DFT results

Compound  Space group  Theory  Remark  Result
Np2OBr8  Immm  r2SCAN+rVV10  -  formation energy relative to the convex hull 111 meV atom⁻¹; E_coh 3.72 eV atom⁻¹; density 4.72 g/cm^3; formation enthalpy with spin-orbit coupling -1.507 eV atom⁻¹
KAg2SbS4  I-42m  r2SCAN+rVV10  -  formation energy relative to the convex hull 8 meV atom⁻¹; E_coh 3.27 eV atom⁻¹; density 4.26 g/cm^3; formation enthalpy with spin-orbit coupling -0.476 eV atom⁻¹
Sm2PrTl3Se6  C2/m  r2SCAN+rVV10  4f levels left out  formation energy relative to the convex hull 1 meV atom⁻¹; density 7.05 g/cm^3; formation enthalpy with spin-orbit coupling -1.556 eV atom⁻¹
C15H13Cl2N3O5Pt  P-1  r2SCAN+rVV10  -  formation energy relative to the convex hull 422 meV atom⁻¹; E_coh 4.85 eV atom⁻¹; density 2.37 g/cm^3; formation enthalpy with spin-orbit coupling -0.149 eV atom⁻¹